First-principles data

r²SCAN with HSE06 band edges gives a native oxygen interstitial (O_i) in monoclinic WO3 (space group P2_1/c) (in the growth that favours it most) (remark: further charges may be stable) a formation energy for E_F in the middle of the band gap of 2.47 eV.
r²SCAN with HSE06 band edges predicts that a selenium vacancy defect (v_Se) in stannite-type Cu2CdSnSe4 (in the growth that favours it most) (remark: further charges may be stable) has a formation energy for E_F in the middle of the band gap of 1.23 eV.
r²SCAN+rVV10 with HSE06 band edges predicts that an oxygen-on-nitrogen substitution (O_N) in AgC3N2H6S (space group P-1) (site 2i at 0.4 0.26 0.93, in equilibrium with the phases into which the crystal would decompose) (remark: further charges may be stable) has a formation energy for E_F in the middle of the band gap of 1.77 eV.
r²SCAN+rVV10 with HSE06 band edges gives a lanthanum-on-barium substitution (La_Ba) in BaSc2Te4 (space group Pnma) (in the growth that favours it most) a formation energy for E_F in the middle of the band gap of -0.35 eV.